First-principles data

| formula | space group | functional | result |
|---|---|---|---|
| MgHg3SSe3 | P3m1 | SG4 | Voigt–Reuss–Hill shear modulus 13.42 GPa; VRH-averaged elastic modulus E 37.01 GPa; C11 70.96 GPa; C12 45.62 GPa; C13 36.98 GPa; C33 78.51 GPa |
| xenotime-type dysprosium arsenate | - | r²SCAN | first moment of the normalized dysprosium partial phonon density of states 144 cm-1; first moment of the normalized arsenic partial phonon density of states 343 cm-1; first moment of the normalized oxygen partial phonon density of states 464 cm-1 |
| Cu2O(110)/AgAlSe2(101) interface | - | r2SCAN+rVV10 | W_sep 0.964 J/m²; shortest interatomic distance across the interface 1.79 Å; interfacial dipole -0.0589 eV |
| Mg3ZnTe4 | P-43m | r2SCAN0 | computed E_gap 3.76 eV |